Computed values

Task: estimate the r²SCAN+rVV10 result for the (101) surface of K2MgCl4 (I4/mmm) (ending in half a plane of Cl over K).
Answer: perpendicular relaxation of the outermost chlorine atoms away from the slab's central plane 0.10 Å

Task: estimate the r²SCAN result for AgZn3InS5 (P1).
Answer: hydrogenic donor ionization energy ED 35.0 meV, effective Bohr radius of a hydrogenic donor 23.1 Å and total (electronic + ionic) dielectric constant ε0 for screening of a point charge 8.9

Task: estimate the r²SCAN result for lithium palladium hydride (Li2Pd2H3) (No. 123).
Answer: magnetic moment 0.00 μB per atom

Task: estimate the optB88-vdW result for Pd (R-3m).
Answer: DOS within ~0.2 eV of EF 2.375 states/eV per atom, ⟨vF⟩ 2.187 10⁵ m/s and energy relative to fcc 18.95 meV/atom